Simulation summary

According to r²SCAN, Sc6NiRh (I4/mmm) has a Ni atomic magnetic moment μ(Ni) of 0.32 μB and a Rh atomic magnetic moment μ(Rh) of 0.09 μB.
At the r2SCAN with HSE06 band edges level, a V_Zn center in Na1 O4 P1 Zn1 (P21/c) (growth conditions giving the lowest defect formation energy) shows a formation energy at the VBM for charge state +2 of 3.66 eV, a formation energy at the VBM for charge state -1 of 4.98 eV and a formation energy at the VBM for charge state -2 of 7.62 eV.
At the r²SCAN level, Ca2 Li3 O6 Os1 (C2/m) shows an electron band mass of 10.00 m₀.
According to HSE, FrMnMo2O8 (C2/m) has a max. abs. magnetic moment per Mn atom (within atomic spheres) of 3.32 μB.